Simulation summary

formula & symmetry & system & functional & remark & result \\
\hline
BaMgGe & P4/nmm & neutral Ge vacancy, Ge-rich & r²SCAN & - & unrelaxed formation energy 3.00 eV \\
Sr$_2$FeVO$_6$ & #123 & - & r2SCAN+U & metallic, and in good metals electrons carry most of the heat & bulk over shear modulus 1.63; longitudinal sound speed 7.49 km/s; transverse sound speed 4.35 km/s; mean sound speed 4.83 km/s; Debye temperature 634 K; minimum lattice thermal conductivity 1.8 W/(m K) \\
Pd$_7$SnBi$_2$As$_2$ & #139 & - & r²SCAN & - & nearest neighbours (Pd–As) 2.43 Å; nearest neighbours (Pd–Bi) 2.80 Å; nearest neighbours (Pd–Sn) 2.80 Å \\
Cs$_3$Ge$_2$Br$_5$Cl$_2$ & #139 & - & r2SCAN+rVV10 & - & calculated least direct gap 1.04 eV \\
Sc5HfN5 & C2/m & - & PBEsol & - & resistivity at 300 K of a square wire 8 nm wide 31.5 μΩ cm \\
Sc7InN8 & I4/mmm & - & HSE06 & - & lattice constant a 4.508 Å; lattice constant c 18.05 Å; density 4.903 g/cm³; mean distance to the nearest neighbour 2.228 Å \\
C$_3$H$_4$I$_2$O$_2$ & #14 & at a pressure of 0.5 GPa & DD-RSH-CAM & - & calculated smallest direct gap 5.468 eV \\
SiTeO$_5$ & #15 & - & r²SCAN & - & formation energy -1.8 eV per atom \\
LiCuPu$_2$O$_8$ & #65 & - & r²SCAN & - & sizes of spin moments (with spin-orbit coupling, Cu) 0.61 μB; sizes of spin moments (with spin-orbit coupling, Pu) 1.34 μB \\
MgTiO$_3$(01$\bar{1}$2) covered by trigonal SiO$_2$(10$\bar{1}$0) & - & - & r2SCAN+rVV10 & - & shortest distance across 1.62 Å \\
wurtzite ZnO & - & under biaxial strain of -3% in the (10$\bar{1}$0) plane & LDA & - & lowest optical phonon at the zone centre (negative if imaginary) 77.42 cm⁻¹ \\
Pm-3m MgAg(110) on I41/amd Sn(100) & - & - & r2SCAN+rVV10 & - & work of separation 1.36 J/m²; shortest distance across 2.79 Å; contact potential 0.00881 eV \\
Cs$_2$NaMnF$_6$ & #12 & (11$\bar{1}$) surface, Cs-terminated, with F beneath & r2SCAN+U & - & tensile surface stress averaged over directions 0.0 N/m \\
Sr2ZnBiAs & Cmc21 & - & r2SCAN+rVV10 shifted to the HSE06 gap & - & refractive index at 589 nm (along a) 4.11; refractive index at 589 nm (along b) 3.83; refractive index at 589 nm (along c) 3.96 \\
Mg$_2$ZnP$_2$ & #156 & - & r²SCAN & - & nearest neighbours (Zn–P) 2.44 Å; nearest neighbours (Mg–P) 2.48 Å \\
Ti$_2$Co$_3$Zn$_2$ & #166 & - & r²SCAN & - & states at the Fermi level per eV per atom of its element (Ti 3d) 0.50; states at the Fermi level per eV per atom of its element (Co 3d) 0.60; states at the Fermi level per eV per atom of its element (Zn 3d) 0.018 \\
CsInS$_2$ & #15 & - & HSE06 & - & calculated least direct gap 3.28 eV; density 3.97 g/cm³; energy above competing phases -78 meV/atom \\
V$_2$Pd$_{13}$ & #2 & - & r²SCAN & - & mean Bader charge (V) 1.28 e; mean Bader charge (Pd) -0.20 e \\
C$_8$H$_6$N$_2$O$_2$S$_4$ & #2 & - & HSE06+D3 & - & calculated band gap 2.0 eV \\
Ba$_3$Sc(CO$_3$)F$_7$ & #63 & Va$_{F}$, 16h site at (0.12, 0.24, 0.5), under the most favorable growth conditions for the defect & r2SCAN with HSE06 band edges & - & formation energy with Fermi level in mid gap 0.47 eV \\
LuScO$_3$ & #185 & - & r2SCAN shifted to the HSE06 gap & - & refractive index at 589 nm (across c) 1.96; refractive index at 589 nm (along c) 2.00 \\
CaCd$_4$F$_{10}$ & #139 & - & HSE06 & - & calculated least direct gap 5.66 eV; calculated band gap with spin-orbit coupling 5.48 eV \\
Cr$_3$Fe & #223 & - & PET-OMat-S (machine-learned potential) & without LO-TO splitting & highest zone-center phonon frequency 291 cm⁻¹ \\
AcCl$_3$ & #176 & (10$\bar{1}$0) surface, Cl-terminated, with Cl and Ac beneath & r2SCAN+rVV10 & - & calculated gap at face 5.39 eV \\